Computed values

PET-MAD-S 1.6 (machine-learned potential) run on Nb4AsN3 [C2] finished: vt (polycrystal) = 4.166 km s⁻¹, elastic-constant Debye temperature TD = 591.5 K